Computed values

- triclinic W2Ag2O7 (P-1), at a temperature of 300 K: r2SCAN κL along a 1.3 W m-1 K-1, κL along b 1.1 W m-1 K-1, c-axis phonon thermal conductivity kph 1.2 W m-1 K-1
- monoclinic CrAl2O5 (C2/c), at a temperature of 600 K: r2SCAN+U lattice component of thermal conductivity (κl) 7.3 W m-1 K-1, lattice contribution to thermal conductivity in the isotopically pure limit 7.3 W m-1 K-1, polycrystalline lattice thermal conductivity (100 nm grain size) 5.8 W m-1 K-1, thermal diffusivity α (lattice only) 1.8 mm²/s, isochoric heat capacity per unit volume 4.07 MJ/(m³ K), heat-capacity-weighted anharmonic phonon linewidth as a percentage of frequency 2.7
- tetragonal AlAgTe2 (I-42d), at a temperature of 300 K: r2SCAN+rVV10 lattice component of thermal conductivity (κl) 1.5 W m-1 K-1, lattice contribution to thermal conductivity in the isotopically pure limit 1.5 W m-1 K-1, polycrystalline lattice thermal conductivity (100 nm grain size) 0.95 W m-1 K-1, thermal diffusivity α (lattice only) 1.2 mm²/s, isochoric heat capacity per unit volume 1.29 MJ/(m³ K), heat-capacity-weighted anharmonic phonon linewidth as a percentage of frequency 2.7